First-principles data

Within Boltzmann equation in PET-MAD (on a structure that the potential relaxed and DFT didn't), NiHfS2 in P63mc, No. 186 (temperature: 300) is found to have a Λ at κ_cum/κ_L = 0.5 (MLP-based phonon BTE, 300 K) of 85.1 nm. Within Boltzmann equation in PET-MAD (on a structure that the potential relaxed and DFT didn't), CaZn2N2 in P-3m1 (temperature: 300, grain: 50) is found to have a Λ at κ_cum/κ_L = 0.5 (MLP-based phonon BTE, 300 K) of 33.1 nm and a direction-averaged κ_L for 50 nm grains at 300 K from the phonon BTE with an MLIP of 5.5 W/m·K. Bi2Ga2Te5 in P-3m1, No. 164 (temperature: 300) was studied in Boltzmann equation in PET-MAD (on a structure that the potential relaxed and DFT didn't), where its Λ at κ_cum/κ_L = 0.5 (MLP-based phonon BTE, 300 K) equals 37.1 nm. Within Boltzmann equation in PET-MAD, on a structure that the potential relaxed and DFT didn't, IrAsTe in Pmn21, No. 31 (temperature: 300) is found to have a Λ at κ_cum/κ_L = 0.5 (MLP-based phonon BTE, 300 K) of 97.9 nm.